Task: estimate the r2SCAN result for TaGa₅La₃O₁₄ (P321, no. 150).
Answer: absorption of a small sphere in water (400 to 700 nm) 1.8 μm²/μm³ and absorption of a small sphere in water (700 to 1350 nm) 6.9 μm²/μm³

Task: estimate the HSE06 result for ordered Mg₀.₅Zn₀.₅Te (Pmc2₁, no. 26).
Answer: theoretical least direct gap 2.59 eV, theoretical band gap with spin-orbit coupling 2.31 eV and theoretical least direct gap with spin-orbit coupling 2.31 eV

Q: What does r2SCAN give for AgCuPd₆ (P4/mmm, no. 123)?
A: The field gradient Vzz (Cu) is -0.23 ×10²¹ V/m², the field gradient's asymmetry (Cu) is 0.00, the quadrupole coupling size (Cu) is 1.20 MHz, the highest NQR line (Cu) is 0.601 MHz, the field gradient Vzz (Ag) is 0.36 ×10²¹ V/m² and the field gradient's asymmetry (Ag) is 0.00.

Task: estimate the r2SCAN result for Zn₄YSi₂ (Cmmm, no. 65) (remark: elastically unstable).
Answer: elastic constant (C44) 5.4 GPa, elastic constant (C55) 22.9 GPa and elastic constant (C66) -4.3 GPa

Q: What does r2SCAN give for Th₂FeSe₅ (C2/c, no. 15) (for T = 300 K)?
A: The median free path (heat carriers) is 19 nm, the median speed (heat carriers) is 1.9 km/s and the median lifetime (heat carriers) is 8.6 ps.

Q: What does r2SCAN give for the (11-20) surface of La2LuScO6 (P-6m2) (7.5 Å film)?
A: The surface electron affinity is 1.38 eV.

Task: estimate the r2SCAN result for CrRaN₃ (P2₁/m, no. 11).
Answer: nearest neighbours (N–N) 1.29 Å, nearest neighbours (Cr–N) 1.77 Å and nearest neighbours (Ra–N) 2.90 Å

Task: estimate the r²SCAN with HSE06 band edges result for a Li atom occupying a Mg lattice site (Li_{Mg}) in magnesium orthotellurate (Mg₃TeO₆) (R3, no. 146) (3a site at x = 0, y = 0, z = 0.49, growth conditions giving the lowest defect formation energy) (remark: further charges may be stable).
Answer: formation energy with Fermi level at valence band top (charge 0) 1.54 eV and formation energy with Fermi level at valence band top (charge -1) 3.35 eV

Task: estimate the r2SCAN result for V₂GaInO₈ (P2, no. 3) ((1,1) superlattice).
Answer: mean electron mass 2.20 m_e

Task: estimate the r2SCAN result for MgTiN2 (I41/amd).
Answer: energy of formation -1.53 eV/atom

Task: estimate the PBEsol result for Li₂Au₂La (I4/mmm, no. 139).
Answer: density of states within about 0.2 eV of the Fermi level 0.478 states/eV per atom

Task: estimate the r²SCAN with HSE06 band edges result for a native La interstitial (Laᵢ) in V₃LaO₉ (P2₁/m, no. 11) (defect formation energy minimized over growth conditions) (remark: further charges may be stable).
Answer: formation energy with Fermi level at valence band top (charge +3) -3.88 eV, formation energy with Fermi level at valence band top (charge +2) -1.19 eV and formation energy with Fermi level at valence band top (charge 0) 4.84 eV

Task: estimate the r2SCAN result for La2Mg2In3 (Cmcm).
Answer: permittivity at 633 nm (ε1) -1.3 and permittivity at 633 nm (ε2) 27

Task: estimate the r2SCAN result for Zr₃O₃N₂ (Cmc2₁, no. 36).
Answer: static permittivity 19.1

Q: What does r2SCAN give for CuCo₂Hf₃ (Cmmm, no. 65)?
A: The permittivity at 633 nm (ε1) is 3.8 and the permittivity at 633 nm (ε2) is 16.

Q: What does BEEF-vdW give for an AlZn₅Ag₄(101) slab (P4/mmm, no. 123) (d_slab = 11.0 Å)?
A: The theoretical band gap is 0.00 eV.